DFT results

orthorhombic Mg8ZrHg7 in Pmm2 by DFT-r2SCAN -> unit cell volume (16 atoms) 330.2 Å³, volume per atom 20.64 Å³
tetragonal CuNiCo6Al4 in I4/mmm by DFT-r2SCAN (remark: doubtful: the cells may be in different spin or electronic states, so their differences needn't come from the stated change) -> unit cell volume 271.8 Å³, number of atoms in the cell 24
triclinic Sb3AsP4 in P1 by PBE+D3(BJ) -> unit cell volume 176.8 Å³, number of formula units Z 1
magnetite (Fe3O4) by optB88-vdW -> unit cell volume (56 atoms) 583.5 Å³, volume per atom 10.42 Å³
3C-GaP by PBEsol+D3(BJ) -> unit cell volume (8 atoms) 161.0 Å³
hexagonal SrNiO3 in P6_3mc by DFT-r2SCAN -> unit cell volume (Z = 2) 119.7 Å³, volume per atom 11.97 Å³
PtNiGeSi in Pmn21 by PET-OMat-S (machine-learned potential) -> unit cell volume (8 atoms) 116.9 Å³
Mo2N in I41/amd by PET-MAD-S 1.6 (machine-learned potential) -> unit cell volume 143.4 Å³, number of atoms in the cell 12, volume per atom 11.95 Å³
Bi2Ga4O9 in P21212 by DFT-r2SCAN -> unit cell volume 392.1 Å³, number of atoms in the cell 30, volume per atom 13.07 Å³
tetragonal Ba2MoO4 in I4/mmm by SevenNet-l3i5 (machine-learned potential) -> unit cell volume 232.8 Å³, number of formula units Z 2
orthorhombic Cr5PtPdNi3 in Amm2 by DFT-r2SCAN (remark: doubtful) -> unit cell volume (20 atoms) 258.0 Å³
orthorhombic CaAuP in Cmcm by MS-B86bl -> unit cell volume (Z = 4) 255.6 Å³, volume per atom 21.30 Å³
Ti2Si in I4/mcm by DFT-r2SCAN -> unit cell volume 185.0 Å³, number of formula units Z 4
NaLiMgSn in F-43m by DFT-r2SCAN -> unit cell volume (16 atoms) 344.0 Å³, volume per atom 21.50 Å³
monoclinic Ca23PdSn4O32 in P2/m by r2SCANh -> unit cell volume (Z = 1) 855.6 Å³, volume per atom 14.26 Å³
monoclinic Li2OsO3 in C2/m by DFT-r2SCAN -> unit cell volume (Z = 4) 205.7 Å³, volume per atom 8.570 Å³